Computed values

Q: What does r²SCAN give for Th2Co2In in Immm, No. 71?
A: The unit-cell volume is 217.7 Å³ and the number of atoms in the cell is 10.

Task: estimate the r²SCAN result for In2Al2NSb3 in Amm2, No. 38.
Answer: unit-cell volume (Z = 2) 448.1 Å³

Task: estimate the PBEsol result for MgCu3S2TeSe in Pm, No. 6.
Answer: unit-cell volume 164.6 Å³ and number of formula units Z 1

Q: What does r2SCANh give for Cs2HgTe in Fm-3m, No. 225?
A: The unit-cell volume is 728.5 Å³ and the number of formula units Z is 4.

Task: estimate the r²SCAN result for Ag2HgSnSe4 in I-42m.
Answer: unit-cell volume 451.1 Å³ and number of formula units Z 2

Task: estimate the SevenNet-0 (machine-learned potential) result for Mn3PtP in P-4m2, No. 115 (remark: doubtful: it relaxed to a cell whose proportions differ from the given one's by over 8%).
Answer: unit-cell volume 77.09 Å³ and number of atoms in the cell 5

Q: What does r²SCAN give for MgZr2Pd3 in P4/mmm, No. 123?
A: The unit-cell volume is 106.7 Å³ and the number of atoms in the cell is 6.

Q: What does PBE give for ZrCr4Si2 in P42/mnm, No. 136?
A: The unit-cell volume is 189.7 Å³ and the number of atoms in the cell is 14.